First-principles data

compound  space group  system  theory  result  experimental value
YAsP4  P21/m  -  DFT-HSE06  theoretical band gap Eg 0.79 eV  -
ordered spinel LiFe5O8  -  -  r²SCAN+U  electron density-of-states effective mass 1.6 m_e; effective DOS Nc (T = 300 K) 4.9e+19 cm⁻³; CB1–CB2 separation within the CBM spin channel 0.04 eV; energy separation to the opposite-spin conduction band minimum 0.52 eV; mh* 2.3 m_e; hole DOS effective mass 2.7 m_e  -
V2Pd8NiRu  C2/m  +0.8% axial strain in the [010] direction  DFT-PBEsol  softest optical mode frequency at q = 0 (negative if unstable) -58.41 1/cm  -
Ca2SnS4  Cmmm  -  r²SCAN+rVV10  energy above the convex hull 31 meV per atom; atomisation energy per atom 4.50 eV per atom; mass density 3.12 g/cm³; formation energy E_f calculated with spin–orbit coupling (SOC) -1.611 eV per atom  Ca2SnS4 (orthorhombic, Pnma): density = 2.9256 g/cm³ (calculated from X-ray cell)
Ca4ScAg5  P4/mmm  -  DFT-r2SCAN  Ca 3d contribution to N(EF) in states per eV per Ca atom 0.82; Sc 3d contribution to N(EF) in states per eV per Sc atom 1.20; Ag 4d contribution to N(EF) in states per eV per Ag atom 0.039  -
CaBiO3  R3  -  DFT-r2SCAN  average Bader volume of Ca 12.2 Å3; average Bader volume of Bi 15.9 Å3; average Bader volume of O 15.4 Å3  -
NaLaGa4S8  Fddd  Zr_La, Wyckoff site 8a, (x, y, z) = (0.12, 0.12, 0.12), atomic chemical potentials minimizing the defect formation energy  r²SCAN with HSE06 band edges  formation energy (charge +1, Fermi level at VBM) -0.59 eV; formation energy (charge 0, Fermi level at VBM) 1.43 eV; formation energy (charge -1, Fermi level at VBM) 4.86 eV  -
Fm-3m SrS(100)/Fm-3m HfO2(111)  -  -  r²SCAN+rVV10  interfacial work of separation 0.65 J m-2; closest atomic contact across the interface 2.52 Å; dipole-induced potential shift at the interface -1.07 eV  -